Simulation summary

Compound; Space group; Method; Remark; Pugh's ratio B/G; Longitudinal sound velocity [km/s]; vt [km/s]; Average sound speed v_avg [km/s]; Debye temperature θD [K]; Lower limit of lattice thermal conductivity [W/m·K]
ZnFe₄V₅; #123; r2SCAN; metallic, and in good metals electrons carry most of the heat; 1.31; 6.00; 3.69; 4.07; 513; 1.3
InCoY₃; #2; r2SCAN; metallic, and in good metals electrons carry most of the heat; 2.04; 4.00; 2.18; 2.43; 244; 0.53